Simulation summary

Calculations on Ca2MgIrO6 (space group C2/m) with r2SCAN yield an electron density of states mass of 2.1 m_e, an effective density of conduction states at 300 K of 7.8e+19 per cm³, a distance to the next conduction band of its spin of 0.36 eV, a hole mass of 2.4 m_e, a hole density of states mass of 2.3 m_e and an effective density of valence states at 300 K of 9e+19 per cm³.
With r2SCAN, we obtain for CePu2N4 (space group Fd-3m) an electron density of states mass of 1.1 m_e, an effective density of conduction states at 300 K of 2.8e+19 per cm³, a distance to the next conduction band of its spin of 0.11 eV, a hole mass of 1.7 m_e, a hole density of states mass of 2.3 m_e and an effective density of valence states at 300 K of 8.9e+19 per cm³.
Calculations on Ag6Mo2O7ClF3 (space group #156) with r2SCAN yield an electron density of states mass of 0.87 m_e, an effective density of conduction states at 300 K of 2e+19 per cm³, a distance to the next conduction band of 0.51 eV, a hole mass of 2.2 m_e, a hole density of states mass of 3.7 m_e and an effective density of valence states at 300 K of 1.8e+20 per cm³.
Calculations on NaLiGaBr3 (space group #11) with r2SCAN+rVV10 yield an electron density of states mass of 0.92 m_e, an effective density of conduction states at 300 K of 2.2e+19 per cm³, a distance to the next conduction band of 0.49 eV, a hole mass of 2.4 m_e, a hole density of states mass of 3.8 m_e and an effective density of valence states at 300 K of 1.8e+20 per cm³.
With r2SCAN, we obtain for Li2AgPaSe4 (space group #10) an electron density of states mass of 12 m_e, an effective density of conduction states at 300 K of 9.8e+20 per cm³, a distance to the next conduction band of 0.10 eV, a hole mass of 0.48 m_e, a hole density of states mass of 0.61 m_e and an effective density of valence states at 300 K of 1.2e+19 per cm³.
With r2SCAN+U, we obtain for YVF7 (space group #14) an electron density of states mass of 22 m_e, an effective density of conduction states at 300 K of 2.5e+21 per cm³, a distance to the next conduction band of its spin of 0.00 eV, a distance to the conduction bottom of the other spin of 0.76 eV, a hole mass of 8.7 m_e and a hole density of states mass of 9.4 m_e.
With r2SCAN+U+rVV10, we obtain for Mn(SO4)(OH)·2H2O (space group #14) an electron density of states mass of 2.1 m_e, an effective density of conduction states at 300 K of 7.6e+19 per cm³, a distance to the next conduction band of its spin of 0.00 eV, a distance to the conduction bottom of the other spin of 2.31 eV, a hole mass of 8.3 m_e and a hole density of states mass of 7.1 m_e.
With r2SCAN+U+rVV10, we obtain for nickel dioxide (NiO2) (space group #194) an electron density of states mass of 3.7 m_e, an effective density of conduction states at 300 K of 1.8e+20 per cm³, a distance to the next conduction band of 0.17 eV, a hole mass of 2.2 m_e, a hole density of states mass of 7.7 m_e and an effective density of valence states at 300 K of 5.3e+20 per cm³.
With r2SCAN+rVV10, we obtain for C3H10CdCl3N (space group #62) an electron density of states mass of 0.84 m_e, an effective density of conduction states at 300 K of 1.9e+19 per cm³, a distance to the next conduction band of 0.22 eV, a hole mass of 6.8 m_e, a hole density of states mass of 5.2 m_e and an effective density of valence states at 300 K of 2.9e+20 per cm³.
Calculations on Rb2La2PuO6 (space group #12) with r2SCAN yield an electron density of states mass of 3.5 m_e, an effective density of conduction states at 300 K of 1.6e+20 per cm³, a distance to the next conduction band of its spin of 0.08 eV, a distance to the conduction bottom of the other spin of 0.93 eV, a hole mass of 40 m_e and a hole density of states mass of 17 m_e.
Calculations on NiRuSbO6 (space group #163) with r2SCAN+U yield an electron density of states mass of 5.3 m_e, an effective density of conduction states at 300 K of 3.1e+20 per cm³, a distance to the next conduction band of its spin of 0.00 eV, a hole mass of 3.1 m_e, a hole density of states mass of 4.4 m_e and an effective density of valence states at 300 K of 2.3e+20 per cm³.
With r2SCAN+U, we obtain for Zn3V4(PO4)6 (space group #2) an electron density of states mass of 23 m_e, an effective density of conduction states at 300 K of 2.8e+21 per cm³, a distance to the next conduction band of its spin of 0.00 eV, a hole density of states mass of 21 m_e, an effective density of valence states at 300 K of 2.4e+21 per cm³ and a distance to the next valence band of its spin of 0.00 eV.
With r2SCAN, we obtain for CaZnSiO4·H2O (space group #9) an electron density of states mass of 0.49 m_e, an effective density of conduction states at 300 K of 8.7e+18 per cm³, a distance to the next conduction band of 2.70 eV, a hole mass of 8.7 m_e, a hole density of states mass of 8.4 m_e and an effective density of valence states at 300 K of 6.1e+20 per cm³.
Calculations on MgV4S8 (space group #2) with r2SCAN yield an electron density of states mass of 5.4 m_e, an effective density of conduction states at 300 K of 3.1e+20 per cm³, a distance to the next conduction band of its spin of 0.01 eV, a distance to the conduction bottom of the other spin of 0.29 eV, a hole mass of 1.4 m_e and a hole density of states mass of 0.92 m_e.
Calculations on Li3TlMg4F12 (space group #204) with r2SCAN yield an electron density of states mass of 4.3 m_e, an effective density of conduction states at 300 K of 2.3e+20 per cm³, a distance to the next conduction band of 0.69 eV, a hole mass of 3.5 m_e, a hole density of states mass of 4.9 m_e and an effective density of valence states at 300 K of 2.7e+20 per cm³.
With r2SCAN+rVV10, we obtain for bismuth selenide (Bi2Se3) (space group #164) an electron density of states mass of 0.24 m_e, an effective density of conduction states at 300 K of 2.9e+18 per cm³, a distance to the next conduction band of 1.02 eV, a hole mass of 0.50 m_e, a hole density of states mass of 0.49 m_e and an effective density of valence states at 300 K of 8.6e+18 per cm³. Measurements on Bi2Se3 (R-3m) find a hole mass of 0.12 m_e.
With r2SCAN+rVV10, we obtain for Tl3Pb2UTe6 (space group C2/m) an electron density of states mass of 6.1 m_e, an effective density of conduction states at 300 K of 3.8e+20 per cm³, a distance to the next conduction band of its spin of 0.04 eV, a hole mass of 1.4 m_e, a hole density of states mass of 1.5 m_e and an effective density of valence states at 300 K of 4.5e+19 per cm³.
With r2SCAN+U, we obtain for RbLiUBr6 (space group #163) an electron density of states mass of 13 m_e, an effective density of conduction states at 300 K of 1.2e+21 per cm³, a distance to the next conduction band of its spin of 0.00 eV, a distance to the conduction bottom of the other spin of 1.01 eV, a hole mass of 18 m_e and a hole density of states mass of 12 m_e.
With r2SCAN+rVV10, we obtain for RbLiAg2Te2 (space group #12) an electron density of states mass of 0.31 m_e, an effective density of conduction states at 300 K of 4.3e+18 per cm³, a distance to the next conduction band of 1.24 eV, a hole mass of 0.56 m_e, a hole density of states mass of 1.6 m_e and an effective density of valence states at 300 K of 5.3e+19 per cm³.
Calculations on NaSn2Cl5 (space group #58) with r2SCAN+rVV10 yield an electron density of states mass of 2.3 m_e, an effective density of conduction states at 300 K of 8.8e+19 per cm³, a distance to the next conduction band of 0.13 eV, a hole mass of 1.3 m_e, a hole density of states mass of 1.3 m_e and an effective density of valence states at 300 K of 3.8e+19 per cm³.
With r2SCAN+rVV10, we obtain for Rb2Tb2NpS6 (space group #12) an electron density of states mass of 6.1 m_e, an effective density of conduction states at 300 K of 3.8e+20 per cm³, a distance to the next conduction band of its spin of 0.01 eV, a hole mass of 6.5 m_e, a hole density of states mass of 8.4 m_e and an effective density of valence states at 300 K of 6.1e+20 per cm³.
Calculations on C17H11N5O2 (space group #2) with r2SCAN+rVV10 yield an electron density of states mass of 4.4 m_e, an effective density of conduction states at 300 K of 2.3e+20 per cm³, a distance to the next conduction band of 0.18 eV, a hole mass of 1.5 m_e, a hole density of states mass of 4.5 m_e and an effective density of valence states at 300 K of 2.4e+20 per cm³.
Calculations on Sr8Cr3RuO16 (space group #97) with r2SCAN+U yield an electron density of states mass of 21 m_e, an effective density of conduction states at 300 K of 2.4e+21 per cm³, a distance to the next conduction band of its spin of 0.29 eV, a distance to the conduction bottom of the other spin of 0.00 eV, a hole mass of 2.4 m_e and a hole density of states mass of 1.9 m_e.
With r2SCAN+rVV10, we obtain for Tl3La2UTe6 (space group #12) an electron density of states mass of 2.3 m_e, an effective density of conduction states at 300 K of 8.5e+19 per cm³, a distance to the next conduction band of its spin of 0.03 eV, a hole mass of 18 m_e, a hole density of states mass of 11 m_e and an effective density of valence states at 300 K of 8.7e+20 per cm³.
With r2SCAN+rVV10, we obtain for KBaPS4 (space group #62) an electron density of states mass of 0.82 m_e, an effective density of conduction states at 300 K of 1.9e+19 per cm³, a distance to the next conduction band of 0.17 eV, a hole mass of 1.3 m_e, a hole density of states mass of 2.8 m_e and an effective density of valence states at 300 K of 1.2e+20 per cm³.
With r2SCAN+rVV10, we obtain for KScSnBr6 (space group #163) an electron density of states mass of 29 m_e, an effective density of conduction states at 300 K of 3.9e+21 per cm³, a distance to the next conduction band of 0.00 eV, a hole mass of 8.6 m_e, a hole density of states mass of 14 m_e and an effective density of valence states at 300 K of 1.3e+21 per cm³.
Calculations on GaVF3 (space group #221) with r2SCAN+U yield an electron density of states mass of 1.2 m_e, an effective density of conduction states at 300 K of 3.2e+19 per cm³, a distance to the next conduction band of its spin of 1.08 eV, a hole mass of 27 m_e, a hole density of states mass of 48 m_e and an effective density of valence states at 300 K of 8.2e+21 per cm³.
Calculations on K3Ba2RuO6 (space group #12) with r2SCAN yield an electron density of states mass of 14 m_e, an effective density of conduction states at 300 K of 1.4e+21 per cm³, a distance to the next conduction band of its spin of 0.00 eV, a hole mass of 7.1 m_e, a hole density of states mass of 10 m_e and an effective density of valence states at 300 K of 8e+20 per cm³.
With r2SCAN, we obtain for gamma-potassium nitrate an electron density of states mass of 3.3 m_e, an effective density of conduction states at 300 K of 1.5e+20 per cm³, a distance to the next conduction band of 4.33 eV, a hole mass of 4.1 m_e, a hole density of states mass of 4.7 m_e and an effective density of valence states at 300 K of 2.5e+20 per cm³.
Calculations on Na3IrH6 (space group #62) with r2SCAN yield an electron density of states mass of 1.1 m_e, an effective density of conduction states at 300 K of 2.9e+19 per cm³, a distance to the next conduction band of 0.00 eV, a hole mass of 36 m_e, a hole density of states mass of 34 m_e and an effective density of valence states at 300 K of 4.9e+21 per cm³.
With r2SCAN+rVV10, we obtain for CsGa3S5 (space group #14) an electron density of states mass of 0.39 m_e, an effective density of conduction states at 300 K of 6e+18 per cm³, a distance to the next conduction band of 0.19 eV, a hole mass of 3.6 m_e, a hole density of states mass of 4.1 m_e and an effective density of valence states at 300 K of 2.1e+20 per cm³.
Calculations on LiSeH·H2O (space group #12) with r2SCAN+rVV10 yield an electron density of states mass of 0.41 m_e, an effective density of conduction states at 300 K of 6.7e+18 per cm³, a distance to the next conduction band of 0.59 eV, a hole mass of 1.5 m_e, a hole density of states mass of 2.0 m_e and an effective density of valence states at 300 K of 6.8e+19 per cm³.